At the r2SCAN level, AlMo [R-3m] shows a volume of the conventional unit cell (hexagonal axes, Z = 3) of 92.72 Å³.

According to PET-OMat-S (machine-learned potential), C15 CaPt₂ [Fd3̄m] has a conventional cell volume of 457.7 Å³ and a number of atoms in the cell of 24.

According to HSE06, Cs₅AuO₂Se [P4/mmm] has a unit cell volume (9 atoms) of 341.0 Å³.

According to r2SCAN+rVV10, MgCO₃·5H₂O [P1̄] has a conventional cell volume (40 atoms) of 315.6 Å³.

According to HSE06, Ca4Sn3O10 [I4/mmm] has a unit cell volume (34 atoms) of 451.1 Å³ and a volume per atom of 13.27 Å³.

At the PET-OMat-S (machine-learned potential) level, NaAuBr₂ [R3̄m] shows a cell volume (hexagonal axes) of 430.4 Å³ and a number of atoms in the cell of 12.

At the PBE level, 3C-SiC [F-43m] shows a volume of the unit cell (Z = 4) of 84.00 Å³.

According to vdW-DF2, wulfenite (PbMoO₄) has a volume of the unit cell of 395.6 Å³ and a number of formula units Z of 4.

At the r2SCAN level, Ba2Pd [P42/mnm] shows a cell volume V (6 atoms) of 270.0 Å³.

According to rVV10, β-V₂O₅ has a unit-cell volume (14 atoms) of 163.1 Å³.

According to r2SCAN, CaAl₄As₄ [P3̄m1] has a unit cell volume (Z = 1) of 208.5 Å³.

At the r2SCAN level, GaZrTaO₆ [P321] shows a cell volume (Z = 3) of 302.9 Å³ and a volume per atom of 11.22 Å³.

At the PBE level, DyNiGe [Pnma] shows a cell volume of 214.1 Å³ and a number of atoms in the cell of 12.

According to MACE-MPA-0 (machine-learned potential), LaScTiIr₂ [I4̄m2] has a cell volume V (10 atoms) of 213.1 Å³ and a volume per atom of 21.31 Å³.

According to r2SCAN+rVV10, AgZnAs [F4̄3m] has a unit cell volume of 229.7 Å³ and a number of formula units Z of 4.

At the PBEsol level, MgCoF₄ [Cmmm] shows a conventional cell volume of 135.4 Å³ and a number of formula units Z of 2.